Computed values

When a fluorine atom occupying a sulfur lattice site in trigonal BaAg2S2 (P-3m1) (in the growth that favours it most) is calculated with r²SCAN with HSE06 band edges (remark: further charges may be stable), the formation energy with Fermi level in mid gap is 1.10 eV.

When a native germanium interstitial in erbium pyrogermanate (Er2Ge2O7) (in the growth that favours it most) is calculated with r²SCAN with HSE06 band edges (remark: further charges may be stable), the formation energy with Fermi level in mid gap is 3.02 eV.

When a phosphorus antisite on the gallium site in CuPt-ordered InGaP2 (in the growth that favours it most) is calculated with r²SCAN with HSE06 band edges, the formation energy with Fermi level in mid gap is 1.79 eV.

We ran r²SCAN+rVV10 with HSE06 band edges on Se vacancy in chalcopyrite AgGaSe2 (I-42d) (in the growth that favours it most) and found that its formation energy with Fermi level in mid gap is 1.77 eV.

We ran r²SCAN+rVV10 with HSE06 band edges on a lithium atom occupying a cadmium lattice site in rhombohedral MgCdTe2 (R3m) (in the growth that favours it most) and found that its formation energy with Fermi level in mid gap is 0.23 eV.

We ran r²SCAN with HSE06 band edges on a lithium atom occupying a beryllium lattice site in tetragonal BeCdGe2P4 (I-4) (in the growth that favours it most) and found that its formation energy with Fermi level in mid gap is 0.21 eV.

When a samarium atom occupying a strontium lattice site in tetragonal BaSr2F6 (I4/mmm) (in the growth that favours it most) is calculated with r²SCAN with HSE06 band edges, the formation energy with Fermi level in mid gap is -2.68 eV.

When a mercury monovacancy in monoclinic Cu2HgGeSeS3 (Cm) (in the growth that favours it most) is calculated with r²SCAN with HSE06 band edges, the formation energy with Fermi level in mid gap is 1.18 eV.

We ran r²SCAN with HSE06 band edges on a gallium monovacancy in orthorhombic BaCaGa4O8 (Imm2) (in the growth that favours it most) and found that its formation energy with Fermi level in mid gap is 5.02 eV.

When a praseodymium antisite on the rubidium site in triclinic Rb3Pr3P4S16 (P-1) (site 2i at 0.23 0.42 0.65, in the growth that favours it most) is calculated with r²SCAN+rVV10 with HSE06 band edges (remark: further charges may be stable), the formation energy with Fermi level in mid gap is 1.90 eV.

We ran r²SCAN+rVV10 with HSE06 band edges on a bromine atom occupying a selenium lattice site in rhombohedral InGeSe (R-3m) (in the growth that favours it most) and found that its formation energy with Fermi level in mid gap is 0.60 eV.

When the magnesium interstitial in rutile stannic oxide (in the growth that favours it most) is calculated with r²SCAN with HSE06 band edges (remark: further charges may be stable), the formation energy with Fermi level in mid gap is -0.59 eV.

When a chlorine atom occupying an oxygen lattice site in scheelite-type lanthanum arsenate (in the growth that favours it most) is calculated with r²SCAN with HSE06 band edges, the formation energy with Fermi level in mid gap is 2.13 eV.

We ran r²SCAN+rVV10 with HSE06 band edges on a native sulfur interstitial in trigonal molybdenum sulfide selenide (P-3m1) (in the growth that favours it most) (remark: further charges may be stable) and found that its formation energy with Fermi level in mid gap is 3.11 eV.

When a fluorine atom occupying a selenium lattice site in tetragonal In2GeSe (I-42d) (in the growth that favours it most) is calculated with r²SCAN+rVV10 with HSE06 band edges (remark: further charges may be stable), the formation energy with Fermi level in mid gap is 1.06 eV.

We ran r²SCAN with HSE06 band edges on an aluminum atom occupying a magnesium lattice site in orthorhombic magnesium fluoride (Pbcn) (in the growth that favours it most) (remark: further charges may be stable) and found that its formation energy with Fermi level in mid gap is -1.50 eV.

We ran r²SCAN with HSE06 band edges on a magnesium atom occupying a lithium lattice site in orthorhombic trilithium hexafluoroaluminate (site 4a at 0.1 0.05 0, in the growth that favours it most) and found that its formation energy with Fermi level in mid gap is -1.09 eV.

When interstitial Li in Ag2CO3 (P21/m) (in equilibrium with the phases into which the crystal would decompose) is calculated with r²SCAN with HSE06 band edges (remark: further charges may be stable), the formation energy with Fermi level in mid gap is 1.87 eV.

We ran r²SCAN with HSE06 band edges on N on S's site in AgBiSCl2 (Cmcm) (in the growth that favours it most) and found that its formation energy with Fermi level in mid gap is 2.93 eV.

When Na on Li's site in NaLi3SiO4 (I41/a) (site 16f at 0.03 0.09 0.56, in the growth that favours it most) is calculated with r²SCAN with HSE06 band edges, the formation energy with Fermi level in mid gap is 0.37 eV.

When a native oxygen interstitial in rocksalt barium monoxide (in the growth that favours it most) is calculated with r²SCAN with HSE06 band edges (remark: further charges may be stable), the formation energy with Fermi level in mid gap is 0.78 eV.

We ran r²SCAN+rVV10 with HSE06 band edges on F on O's site in C8H12Br2O4 (P21/c) (site 4e at 0.45 0.14 0.26, in equilibrium with the phases into which the crystal would decompose) and found that its formation energy with Fermi level in mid gap is 1.64 eV.

When a selenium monovacancy in orthorhombic Ag2SnSeS2 (Cmc2_1) (in the growth that favours it most) is calculated with r²SCAN+rVV10 with HSE06 band edges (remark: further charges may be stable), the formation energy with Fermi level in mid gap is 1.57 eV.

We ran r²SCAN with HSE06 band edges on a selenium atom occupying a sulfur lattice site in orthorhombic BaRh2Ge4S6 (Pbca) (site 8c at 0.13 0.22 0.88, in the growth that favours it most) and found that its formation energy with Fermi level in mid gap is 0.09 eV.

We ran r²SCAN+rVV10 with HSE06 band edges on a carbon atom occupying an antimony lattice site in hexagonal Ba3Sr3Sb2N2 (P6_3/mmc) (site 2a at 0 0 0, in the growth that favours it most) and found that its formation energy with Fermi level in mid gap is 3.49 eV.

When an arsenic monovacancy in monoclinic AsS2 (P2_1) (site 2a at 0.27 0.28 0.94, in the growth that favours it most) is calculated with r²SCAN+rVV10 with HSE06 band edges (remark: From another starting structure this defect rearranged the whole cell, so a lower form exists, its energies are upper limits, and its levels may be wrong), the formation energy with Fermi level in mid gap is 1.14 eV.

We ran r²SCAN+rVV10 with HSE06 band edges on Pt vacancy in 1T-PtS2 (P-3m1) (in the growth that favours it most) (remark: further charges may be stable) and found that its formation energy with Fermi level in mid gap is 2.87 eV.

We ran r²SCAN with HSE06 band edges on an aluminum atom occupying a tin lattice site in orthorhombic magnesium tin nitride (Pna2_1) (in equilibrium with the phases into which the crystal would decompose) (remark: further charges may be stable) and found that its formation energy with Fermi level in mid gap is 1.47 eV.

We ran r²SCAN with HSE06 band edges on F on O's site in Bi2GeO5 (Cmc21) (site 8b at 0.1 0.17 0.41, in the growth that favours it most) and found that its formation energy with Fermi level in mid gap is 0.36 eV.

When Be on B's site in Ba2Ca(BO3)2 (C2/m) (in the growth that favours it most) is calculated with r²SCAN with HSE06 band edges (remark: further charges may be stable), the formation energy with Fermi level in mid gap is -0.44 eV.

We ran r²SCAN with HSE06 band edges on a potassium atom occupying a barium lattice site in tetragonal Ba2ZnN2 (I4/mmm) (in the growth that favours it most) (remark: further charges may be stable) and found that its formation energy with Fermi level in mid gap is 1.58 eV.

When a magnesium monovacancy in cubic magnesium arsenide (Ia-3) (in the growth that favours it most) is calculated with r²SCAN with HSE06 band edges, the formation energy with Fermi level in mid gap is 1.84 eV.